- WRh2Cu (space group I4/mmm): BLYP volume of the conventional unit cell (8 atoms) 117.4 Å³
- Pt2PdLa (space group P4/mmm, #123): r2SCAN volume of the conventional unit cell 74.60 Å³, number of formula units Z 1
- ScInAl2O6 (space group R3): PW91 volume of the conventional unit cell (hexagonal axes, Z = 3) 308.5 Å³, volume per atom 10.28 Å³
- Ti4CoS8 (space group C2/m, #12): r2SCAN volume of the conventional unit cell (26 atoms) 459.2 Å³
- PbF3 (space group Fm-3m, #225): r2SCAN volume of the conventional unit cell (32 atoms) 728.4 Å³
- ZnMgO2 (space group R-3m, #166): PBEsol volume of the conventional unit cell (hexagonal axes) 229.1 Å³, number of formula units Z 6
- In5NP3As (space group Cm, #8): GFN1-xTB (tight binding) volume of the conventional unit cell (Z = 2) 492.0 Å³, volume per atom 24.60 Å³
- Be2PO4I (space group R-3, #148): r2SCAN volume of the conventional unit cell (hexagonal axes, 48 atoms) 754.6 Å³, volume per atom 15.72 Å³
- AlIn3P2As2 (space group P3m1, #156): PET-MAD-S 1.6 (machine-learned potential) volume of the conventional unit cell 205.2 Å³, number of formula units Z 1
- VOI (space group Pmmn, #59): r2SCAN+rVV10 volume of the conventional unit cell 123.0 Å³, number of atoms in the cell 6, volume per atom 20.50 Å³
- Al4In2LuY (space group P4/mmm, #123): HSE12s volume of the conventional unit cell 164.6 Å³, number of atoms in the cell 8, volume per atom 20.57 Å³
- CrSc3O6 (space group R-3, #148): MS2 volume of the conventional unit cell (hexagonal axes) 680.4 Å³, number of formula units Z 6
- Sn (space group Pm-3m): r2SCAN volume of the conventional unit cell (1 atom) 28.56 Å³, volume per atom 28.56 Å³
- cubic boron arsenide (space group F-43m, #216): PBEsol volume of the conventional unit cell (8 atoms) 110.3 Å³, volume per atom 13.79 Å³
- Ta8Nb2Pd (space group C2/m): SevenNet-0 (machine-learned potential) volume of the conventional unit cell (Z = 2) 396.0 Å³
- PdBaSe (space group Cmcm, #63): r2SCAN volume of the conventional unit cell (Z = 4) 308.6 Å³
- Zr2AgCu (space group P4mm): PET-MAD-S 1.6 (machine-learned potential) volume of the conventional unit cell (4 atoms) 75.31 Å³, volume per atom 18.83 Å³
- In8CoHo2 (space group P4/mmm, #123): r2SCAN volume of the conventional unit cell (Z = 1) 249.0 Å³
- MgPbSe2 (space group R3m): PBEsol volume of the conventional unit cell (hexagonal axes, Z = 3) 379.2 Å³
- NbTa3O10 (space group Pm, #6): PBE volume of the conventional unit cell 251.2 Å³, number of formula units Z 1
- MoRu4Nb3 (space group P4/mmm, #123): PET-OMat-S (machine-learned potential) volume of the conventional unit cell 126.9 Å³, number of atoms in the cell 8
- Pd3Ca2Ge4Si (space group P-4m2, #115): r2SCAN volume of the conventional unit cell 185.2 Å³, number of atoms in the cell 10, volume per atom 18.52 Å³
- In2Ag2SSe3 (space group C2, #5): PET-OMAD-S (machine-learned potential) volume of the conventional unit cell 421.6 Å³, number of formula units Z 2
- ScBaB2O6 (space group R-3, #148): r2SCAN volume of the conventional unit cell (hexagonal axes) 393.5 Å³, number of atoms in the cell 30, volume per atom 13.12 Å³
- In4As3P (space group P-43m, #215): PBEsol volume of the conventional unit cell 220.3 Å³, number of formula units Z 1
- NaScAsPO7 (space group P1): PBEsol volume of the conventional unit cell 137.2 Å³, number of formula units Z 1
- SnHfO3 (space group R-3c, #167): r2SCAN+rVV10 volume of the conventional unit cell (hexagonal axes) 405.9 Å³, number of atoms in the cell 30
- InAl5N6 (space group P2/m, #10): WC volume of the conventional unit cell 109.1 Å³, number of formula units Z 1, volume per atom 9.089 Å³
- ThAl2CaO6 (space group Pmn2_1, #31): PBE0 volume of the conventional unit cell 209.0 Å³, number of atoms in the cell 20
- C10H8O4 (space group C2/c): r2SCAN+rVV10 volume of the conventional unit cell (88 atoms) 747.1 Å³
- InB4AsSb4 (space group R3m, #160): r2SCAN volume of the conventional unit cell (hexagonal axes) 617.0 Å³, number of formula units Z 3
- 3R-molybdenum disulfide (space group R3m, #160): r2SCAN+D3(BJ) volume of the conventional unit cell (hexagonal axes) 160.6 Å³, number of atoms in the cell 9, volume per atom 17.85 Å³